Simulation summary

* MgZnO2 [P3m1], +1.5% uniaxial strain along [0001]: r²SCAN avg. transverse strain εT -0.445 %